Computed values

crystal	symmetry	method	result
Ba4F6O	P63mc, no. 186	r²SCAN	Bader volume averaged over Ba sites 25.2 Å³; Bader volume averaged over O sites 14.7 Å³; Bader volume averaged over F sites 16.8 Å³
AgNTe2	Cmmm, no. 65	r2SCAN+rVV10	Bader volume averaged over Ag sites 19.6 Å³; Bader volume averaged over N sites 18.9 Å³; Bader volume averaged over Te sites 36.8 Å³
Hf2IrSi2	Immm, no. 71	r²SCAN	Bader volume averaged over Hf sites 13.9 Å³; Bader volume averaged over Ir sites 23.2 Å³; Bader volume averaged over Si sites 15.1 Å³
GeRbS3Tl	C2/m, no. 12	r2SCAN+rVV10	Bader volume averaged over Rb sites 28.2 Å³; Bader volume averaged over Tl sites 31.2 Å³; Bader volume averaged over Ge sites 12.9 Å³; Bader volume averaged over S sites 32.4 Å³
BrH12N7P2	P-1, no. 2	r2SCAN+rVV10	Bader volume averaged over P sites 3.5 Å³; Bader volume averaged over N sites 17.9 Å³; Bader volume averaged over H sites 3.4 Å³; Bader volume averaged over Br sites 39.8 Å³
BLaSe3	P21/c, no. 14	r²SCAN	Bader volume averaged over La sites 22.1 Å³; Bader volume averaged over B sites 6.8 Å³; Bader volume averaged over Se sites 30.5 Å³
HfPt2Zn3	P6/mmm	r²SCAN	Bader volume averaged over Hf sites 16.0 Å³; Bader volume averaged over Pt sites 20.3 Å³; Bader volume averaged over Zn sites 12.8 Å³
BiCuSCl2	Cmcm	r²SCAN	Bader volume averaged over Bi sites 21.6 Å³; Bader volume averaged over Cu sites 13.8 Å³; Bader volume averaged over S sites 24.4 Å³; Bader volume averaged over Cl sites 25.0 Å³
CoMgY	Cmcm, no. 63	r²SCAN	Bader volume averaged over Y sites 17.8 Å³; Bader volume averaged over Mg sites 23.3 Å³; Bader volume averaged over Co sites 24.8 Å³
Fr2RbFeF6	Fm-3m	r2SCAN+U	Bader volume averaged over Fr sites 38.6 Å³; Bader volume averaged over Rb sites 23.6 Å³; Bader volume averaged over Fe sites 7.2 Å³; Bader volume averaged over F sites 15.6 Å³
Pd2PtAg5	Immm	r²SCAN	Bader volume averaged over Pd sites 16.3 Å³; Bader volume averaged over Pt sites 19.5 Å³; Bader volume averaged over Ag sites 16.0 Å³
O7Pt2Sr2	Fd-3m, no. 227	r²SCAN	Bader volume averaged over Sr sites 15.3 Å³; Bader volume averaged over Pt sites 12.5 Å³; Bader volume averaged over O sites 12.6 Å³